Computed values

Q: What does r²SCAN give for K2Au4S3 (P-42_1m)?
A: The net magnetic moment per f.u. is 0.00 μ_B.